First-principles data

r²SCAN+rVV10 predicts that a-B14.9Si13.8Al8.6O62.8 (remark: a learned potential made the glass) has a density of 2.228 g/cm³, a Young's modulus of 56.027 GPa, a mean coordination of the cations of 3.640, a mean bond length of 1.573 Å and a formation energy of -2.824 eV/atom.
DFT (r2SCAN) predicts that a (110)-oriented surface of tetragonal ErZn12 [I4/mmm, #139] (top layer half a layer of Zn, then 2 Zn and 2 Zn) has a tensile surface stress averaged over directions of 2.0 N/m.